AsSe2 (space group C2, monoclinic) was studied in optB86b-vdW, where its sliding energy barrier equals 2.69 meV Å⁻² and its sliding barrier ΔE_slide (larger value if there are two inequivalent gaps) equals 2.69 meV Å⁻².
the cesium rubidium hydride Cs3RbH2 (space group R-3m, rhombohedral) was studied in r2SCAN+rVV10, where its sliding energy barrier equals 0.48 meV Å⁻² and its sliding barrier ΔE_slide (larger value if there are two inequivalent gaps) equals 0.48 meV Å⁻².
Within r2SCAN+rVV10, the tin telluride Sn2Te3 (space group R-3m, rhombohedral) is found to have a sliding energy barrier of 3.14 meV Å⁻².
Within vdW-DF3-opt2, the tin telluride SnTe2 (space group P-3m1, trigonal) is found to have a sliding energy barrier of 8.19 meV Å⁻² and a sliding barrier ΔE_slide (larger value if there are two inequivalent gaps) of 8.19 meV Å⁻².
the tungsten molybdenum selenide WMoSe4 (space group Ama2, orthorhombic) was studied in r2SCAN+rVV10, where its sliding energy barrier equals 0.25 meV Å⁻² and its sliding barrier ΔE_slide (larger value if there are two inequivalent gaps) equals 0.25 meV Å⁻².
Within r2SCAN+rVV10, the indium selenide In2Se5 (space group C2/m, monoclinic) is found to have a sliding energy barrier of 2.48 meV Å⁻² and a sliding barrier ΔE_slide (larger value if there are two inequivalent gaps) of 2.48 meV Å⁻².
GeS (space group P63mc) was studied in optB86b-vdW, where its sliding energy barrier equals 1.46 meV Å⁻² and its sliding barrier ΔE_slide (larger value if there are two inequivalent gaps) equals 26.68 meV Å⁻².
Cl2S2V (space group P-1, triclinic) was studied in r2SCAN+D4, where its sliding energy barrier equals 2.32 meV Å⁻².
the cobalt manganese oxide Co4Mn9O26 (space group C2/c, monoclinic) was studied in r2SCAN+U+rVV10, where its sliding energy barrier equals 0.20 meV Å⁻² and its sliding barrier ΔE_slide (larger value if there are two inequivalent gaps) equals 0.20 meV Å⁻².
Within r2SCAN+rVV10, the cobalt niobium telluride CoNbTe5 (space group Cmcm, orthorhombic) is found to have a sliding energy barrier of 4.80 meV Å⁻² and a sliding barrier ΔE_slide (larger value if there are two inequivalent gaps) of 4.80 meV Å⁻².
Within r2SCAN+rVV10, 3R-NbSe2 (space group R3m, rhombohedral) is found to have a sliding energy barrier of 1.61 meV Å⁻² and a sliding barrier ΔE_slide (larger value if there are two inequivalent gaps) of 1.61 meV Å⁻².
the iron gallium sulfide Fe2Ga2S5 (space group P-3m1, trigonal) was studied in r2SCAN+rVV10, where its sliding energy barrier equals 1.45 meV Å⁻² and its sliding barrier ΔE_slide (larger value if there are two inequivalent gaps) equals 1.45 meV Å⁻².
the niobium selenide Nb2Se (space group P4/ncc, tetragonal) was studied in r2SCAN+rVV10, where its sliding energy barrier equals 0.64 meV Å⁻² and its sliding barrier ΔE_slide (larger value if there are two inequivalent gaps) equals 0.64 meV Å⁻².
CdI2-type GeI2 (space group P-3m1) was studied in r2SCAN+U+rVV10, where its sliding energy barrier equals 1.27 meV Å⁻² and its sliding barrier ΔE_slide (larger value if there are two inequivalent gaps) equals 1.27 meV Å⁻².
Cs2Au (space group P63/mmc) was studied in r2SCAN+rVV10, where its sliding energy barrier equals 0.20 meV Å⁻² and its sliding barrier ΔE_slide (larger value if there are two inequivalent gaps) equals 0.20 meV Å⁻².